Computed values

[r2SCAN+rVV10 with HSE06 band edges] stannite Ag2CdS4Sn, V_Cd center, growth conditions most conducive to defect formation (remark: further charges may be stable): E_f(q = 0, E_F = E_VBM) = 1.89 eV, E_f(q = -1, E_F = E_VBM) = 2.52 eV, E_f(q = -2, E_F = E_VBM) = 2.95 eV
[r2SCAN+rVV10 with HSE06 band edges] triclinic NaP15 (P-1), Ge_P center, Wyckoff 2i, x = 0.34, y = 0.69, z = 0.93, growth conditions giving the defect its lowest formation energy: E_f(q = -1, E_F = E_VBM) = 1.75 eV